Ir8Cu (space group I4/mmm) by DFT (PBEsol) -> unit cell volume 249.5 Å³, number of atoms in the cell 18
orthorhombic Zr$_{4}$SiGe$_{3}$ (space group Pmm2) by DFT (PBE) -> unit cell volume 171.3 Å³, number of formula units Z 1
cubic ReZn (space group Pm$\bar{3}$m) by PW91 -> cell volume V (Z = 1) 28.08 Å³
orthorhombic TlAlO$_{2}$ (space group Pna2$_{1}$) by r2SCAN meta-GGA -> cell volume V 241.8 Å³, number of atoms in the cell 16
cubic Mn$_{2}$FeIn (space group F$\bar{4}$3m) by HSE12 (remark: not the ground state; doubtful) -> cell volume 282.1 Å³, number of atoms in the cell 16
trigonal V$_{2}$Ru (space group P$\bar{3}$m1) by SOGGA11 -> unit cell volume (Z = 1) 41.53 Å³
rhombohedral ordered PdSi$_{0.25}$Ge$_{0.75}$ (space group R3) by PET-OMat-S (machine-learned potential) -> cell volume V (hexagonal axes) 378.9 Å³, number of atoms in the cell 24
GaAl3As4 (space group P-3m1) by MS-B86bl -> volume of the unit cell 148.3 Å³, number of atoms in the cell 8
monoclinic Li$_{4}$V$_{2}$OF$_{7}$ (space group Cm) by r2SCAN+U -> volume of the conventional unit cell (28 atoms) 293.7 Å³, volume per atom 10.49 Å³
rhombohedral Hf$_{8}$C$_{5}$ (space group R$\bar{3}$m) by SevenNet-0 (machine-learned potential) -> unit cell volume (hexagonal axes, 39 atoms) 595.2 Å³
Mn2Co3In (space group P-3m1) by DFT (PBEsol) -> cell volume (Z = 2) 145.9 Å³
rhombohedral Na$_{2}$SnGeCl$_{6}$ (space group R3) by PET-OMat-S (machine-learned potential) -> unit cell volume (hexagonal axes) 941.1 Å³, number of atoms in the cell 30
Lu4RhCd (space group F-43m) by r2SCAN meta-GGA -> unit-cell volume 2324 Å³, number of atoms in the cell 96
LuOsB4 (space group Cmmm) by r2SCAN meta-GGA -> unit cell volume (24 atoms) 237.4 Å³
monoclinic C$_{6}$H$_{6}$Te$_{6}$ (space group P2$_{1}$/c) by rVV10 -> unit cell volume 674.4 Å³, number of formula units Z 2, volume per atom 18.73 Å³
orthorhombic InTa$_{4}$Te$_{6}$Se$_{2}$ (space group Imm2) by r2SCAN+rVV10 -> unit-cell volume 693.9 Å³, number of formula units Z 2